r²SCAN gives orthorhombic intermetallic CaMg4Cu2 (No. 65) an average QTAIM atomic volume of Ca of 15.5 Å^3, an average QTAIM atomic volume of Mg of 13.7 Å^3 and an average QTAIM atomic volume of Cu of 38.6 Å^3.
r²SCAN predicts that tetragonal Sc2CuGe2 (scandium copper germanide) (No. 127) has a spectral reflectance R(λ) at 450 nm of 46 %, a spectral reflectance R(λ) at 550 nm of 47 %, a spectral reflectance R(λ) at 633 nm of 46 % and a spectral reflectance R(λ) at 650 nm of 46 %.
GGA-PBEsol predicts that trigonal intermetallic RuCu4Al3 (No. 156) (remark: without LO-TO splitting) has a highest Γ-point phonon frequency of 369 cm⁻¹.
r²SCAN+rVV10 predicts that F-43m SiC(110) with a P42/n Hf3Ge(110) overlayer has a shortest nearest-neighbour distance across the interface of 2.21 Å and an interface dipole Δ of -1.10 eV.
r²SCAN gives orthorhombic intermetallic CaCu3Ga2 (No. 63) an EFG V_zz (Ca) of 1.51 ×10²¹ V/m², a quadrupole asymmetry parameter for calcium of 0.25, a Ca quadrupolar coupling magnitude of 1.49 MHz, a highest NQR transition frequency for Ca of 0.317 MHz, an EFG V_zz (Ga) of -3.71 ×10²¹ V/m² and a quadrupole asymmetry parameter for gallium of 0.23.
r²SCAN gives tetragonal intermetallic Pt9Zn2In (No. 123) an ω_p of 5.31 eV, a Fermi velocity v_F (rms) of 4.56 ×10⁵ m/s, a ρλ of 9.02 ×10⁻¹⁶ Ω m², a lowest Drude plasma frequency of 4.67 eV, a maximum plasma energy ħω_p of 5.61 eV and a resistivity scaling figure of merit ρλ for the best axis of 8.11 ×10⁻¹⁶ Ω m².
MS0 gives tetragonal intermetallic CaZrIr2 (No. 123) a mean atomic volume of 18.8 Å³/atom.
HSE predicts that tetragonal Ag2InAlSe4 (silver indium aluminum selenide) (No. 82) has a lowest optical-branch frequency at the BZ center (negative for an imaginary mode) of 31.16 cm⁻¹.
r²SCAN gives rhombohedral Pu(NO2)3 (No. 160) a ΔE_hull of 254 meV per atom, a crystal binding energy relative to isolated atoms of 4.39 eV/atom, a density ρ of 5.06 g/cm3 and a formation energy E_f calculated with spin–orbit coupling (SOC) of -0.916 eV/atom.
HSE predicts that orthorhombic K2NaAlSb2 (potassium sodium aluminum antimonide) (No. 72) has a calculated direct band gap of 1.81 eV, a calculated E_g^SOC of 1.50 eV and a calculated E_g^dir (with SOC) of 1.72 eV.
r²SCAN predicts that Np2Ni3Si (P63/mmc) has a mean atomic volume of 15.2 Å³/atom.
DFT-LDA gives RbErTe2 (R-3m) (on the lattice of KErTe2) an average Fermi velocity of 0.344 10⁵ m/s, a spin polarisation of the electronic states near the Fermi level of -94.46 % and a largest on-site spin moment of 2.568 Bohr magnetons.
r²SCAN predicts that orthorhombic intermetallic Ca2In5Bi (No. 55) has a per-atom electron population of the occupied Bi(6p) states of 3.6 and a bismuth 6p band centre (filled states only, Fermi level at zero) of -2.62 eV.
GGA-PBEsol gives Co substituting for Fe in FePt2Ni (P4/mmm) (12.5% Co) a DOS within ~0.4 eV of E_F of 0.990 states/eV per atom, a spin polarisation of the electronic states near the Fermi level of -49.56 %, a total magnetic moment per cell of 36.2 Bohr magnetons and a largest on-site spin moment of 3.166 Bohr magnetons.
r²SCAN gives sulfohalite (Na6(SO4)2ClF) a frequency of the highest phonon mode of 1196 cm⁻¹, a frequency of the highest longitudinal optical (LO) mode at the Γ point of 1186 cm⁻¹, an average phonon frequency of 383 cm⁻¹, a Debye temp. (from avg. phonon frequency) of 736 K, a width of the largest phonon bandgap of 357 cm⁻¹ and a zero-point vibrational energy of 71.3 meV per atom.
r²SCAN+U gives monoclinic Sr2CoRuO6 (strontium cobalt ruthenium oxide) (No. 12) a K/G of 2.15, a longitudinal elastic wave velocity (v_l) of 6.65 km s⁻¹, a transverse elastic wave velocity v_t of 3.56 km s⁻¹, an average sound speed v_avg of 3.98 km s⁻¹, a T_Debye of 518 K and a theoretical minimum κ_L of 1.5 W/m-K.
r²SCAN predicts that monoclinic intermetallic W2Mo (No. 12) has an average QTAIM atomic volume of W of 16.2 Å^3 and an average QTAIM atomic volume of Mo of 15.0 Å^3.
r²SCAN predicts that Sc5NiPd4 (P4/mmm) has an elastic constant C11 of 174 GPa, an elastic constant C12 of 89.9 GPa, an elastic constant C13 of 95.7 GPa, an elastic constant C33 of 171 GPa, an elastic constant C44 of 44.5 GPa and an elastic constant C66 of 45.1 GPa.
r²SCAN+rVV10 gives monoclinic Nb2NiSe2S4 (No. 12) (T = 600 K) a median velocity of phonons carrying heat along the worst-conducting direction of 1.4 km s⁻¹ and a median τ_ph (heat carriers, lowest-κ direction) of 31 ps.
r²SCAN+rVV10 gives orthorhombic Cs2CuAs (cesium copper arsenide) (No. 63) a Cu quadrupolar coupling magnitude of 50.9 MHz, a highest NQR transition frequency for Cu of 25.6 MHz, an EFG V_zz (As) of 1.28 ×10²¹ V/m², a quadrupole asymmetry parameter for arsenic of 0.83, an As quadrupolar coupling magnitude of 9.62 MHz and a highest NQR transition frequency for As of 5.33 MHz.
r²SCAN+SOC gives mobile electrons in orthorhombic GeSe2 (No. 72) a maximum power factor divided by relaxation time at 300 K of 2.9 ×10¹⁰ W/(m K² s), a maximum power factor divided by relaxation time at 600 K of 7.7 ×10¹⁰ W/(m K² s) and a maximum power factor divided by relaxation time at 900 K of 20 ×10¹⁰ W/(m K² s).
r²SCAN+rVV10 gives monoclinic C15H18ClF2NO (No. 5) an EFG V_zz (O) of -19.3 ×10²¹ V/m², a quadrupole asymmetry parameter for oxygen of 0.85, an O quadrupolar coupling magnitude of 11.9 MHz, a highest NQR transition frequency for O of 3.23 MHz, an EFG V_zz (N) of -3.37 ×10²¹ V/m² and a quadrupole asymmetry parameter for nitrogen of 0.49.
GGA-PBEsol gives Nb2Ru (I4/mmm) a lowest optical-branch frequency at the BZ center (negative for an imaginary mode) of 145.2 cm⁻¹, a phonon-limited in-plane resistivity ρ_ab at 300 K of 33.65 uOhm cm, a phonon-limited electrical resistivity ρ_c at 300 K of 43.29 uOhm cm, an electron-phonon coupling constant λ of 1.208 and a mean free path l_e of conduction electrons at 300 K of 3.067 nm.
DD-RSH-CAM gives monoclinic HfGa2F8 (hafnium gallium fluoride) (No. 12) a calculated minimum direct energy gap of 7.692 eV.
r²SCAN+rVV10 predicts that InHfSe2 (R3m) has a distance between the nearest hafnium and selenium atoms of 2.66 Å and a distance between the nearest indium and selenium atoms of 3.39 Å.
r²SCAN predicts that monoclinic Ga2TiO5 (gallium titanium oxide) (No. 4) has an elastic constant C44 of 106 GPa, an elastic constant C55 of 63.1 GPa, an elastic constant C66 of 75.8 GPa, an elastic constant C15 of 7.4 GPa, an elastic constant C25 of -18.8 GPa and an elastic constant C35 of -3.5 GPa.
r²SCAN predicts that orthorhombic intermetallic La2PdGa3 (No. 69) has a per-atom electron population of the occupied Ga(4s) states of 1.1, a gallium 4s band centre (filled states only, Fermi level at zero) of -6.31 eV, a per-atom electron population of the occupied Ga(4p) states of 2.2 and a gallium 4p band centre (filled states only, Fermi level at zero) of -2.03 eV.
r²SCAN gives trigonal BaYIO6 (No. 149) an in-plane (ab) electron effective mass of 0.63 mₑ and an electron mass parallel to the c-axis of 0.66 mₑ.
r²SCAN+rVV10 with HSE06 band edges predicts that P-31m CaSb2O6(10-12) on an I-4 ZnGa2S4(100) substrate has a VBO (CaSb2O6 − ZnGa2S4) of -2.22 eV and a CBO (CaSb2O6 − ZnGa2S4) of -0.99 eV.
r²SCAN+rVV10 predicts that NaTlAc2Te4 (P2/m) (at 300 K) has an ω at 50% κ_ph accumulation of 27 cm⁻¹ and an ω at 90% κ_ph accumulation of 56 cm⁻¹.
r²SCAN+rVV10 predicts that amorphous B46N46H8 at 2.595 g/cm³ (remark: a learned potential made the glass; this method failed its lab check; its conductivities tend to be low) has an Allen–Feldman thermal conductivity κ_AF at T = 100 K of 0.442 W/m-K, an Allen–Feldman thermal conductivity κ_AF at T = 150 K of 0.794 W/m-K, an Allen–Feldman thermal conductivity κ_AF at T = 200 K of 1.15 W/m-K, an Allen–Feldman thermal conductivity κ_AF at T = 250 K of 1.46 W/m-K, an Allen–Feldman thermal conductivity κ_AF at T = 400 K of 2.15 W/m-K and an Allen–Feldman thermal conductivity κ_AF at T = 500 K of 2.43 W/m-K.
r²SCAN predicts that tetragonal La2Au4GeSi3 (No. 115) has a g(E_F) of 0.29 per eV per atom.